Computed values

According to r²SCAN+rVV10, harmonic, PtTe5 (P2/m, #10) has a phonon cutoff frequency from r2SCAN of 168 cm⁻¹, a lattice vibrational entropy (r2SCAN, T = 298 K) of 270.0 J/(mol K), a softest unstable phonon frequency calculated with the r2SCAN functional (negative, or 0 if there is none) of 0 cm⁻¹, an RMS displacement of Te along one axis at 0 K (r2SCAN) of 0.0404 angstrom, a mean vibration frequency of tellurium atoms with the r²SCAN meta-GGA of 101 cm⁻¹ and a tellurium mean force constant ⟨F⟩ calculated with r2SCAN of 87 N/m. At the r²SCAN+rVV10, harmonic level, Ni3GaTe2 (P6_3/mmc, #194) shows a phonon cutoff frequency from r2SCAN of 332 cm⁻¹, a lattice vibrational entropy (r2SCAN, T = 298 K) of 210.6 J/(mol K) and a largest imaginary phonon frequency from dispersion-corrected r2SCAN (given as negative, 0 if none) of 0 cm⁻¹. According to r²SCAN+rVV10, harmonic, ordered InSb0.5As0.5 (P-4m2, #115) has a phonon cutoff frequency from r2SCAN of 212 cm⁻¹, a lattice vibrational entropy (r2SCAN, T = 298 K) of 82.4 J/(mol K), a softest unstable phonon frequency calculated with the r2SCAN functional (negative, or 0 if there is none) of 0 cm⁻¹, an RMS displacement of Sb along one axis at 0 K (r2SCAN) of 0.04 angstrom, a mean vibration frequency of antimony atoms with the r²SCAN meta-GGA of 127 cm⁻¹ and an antimony mean force constant ⟨F⟩ calculated with r2SCAN of 142 N/m. According to r²SCAN+rVV10, harmonic, cesium trivanadate (CsV3O8) (P2_1/m, #11) has a phonon cutoff frequency from r2SCAN of 1067 cm⁻¹, a lattice vibrational entropy (r2SCAN, T = 298 K) of 245 J/(mol K), a softest unstable phonon frequency calculated with the r2SCAN functional (negative, or 0 if there is none) of 0 cm⁻¹ and a volumetric CV at 298 K from vdW-corrected r²SCAN harmonic phonons of 2.122 MJ/(m³·K). At the r²SCAN+rVV10, harmonic level, Tl2Ag2GeTe4 (Fmm2) shows a phonon cutoff frequency from r2SCAN of 226 cm⁻¹, a lattice vibrational entropy (r2SCAN, T = 298 K) of 486.9 J/(mol K), a softest unstable phonon frequency calculated with the r2SCAN functional (negative, or 0 if there is none) of 0 cm⁻¹, a mean vibration frequency of tellurium atoms with the r²SCAN meta-GGA of 91 cm⁻¹ and a tellurium mean force constant ⟨F⟩ calculated with r2SCAN of 82 N/m.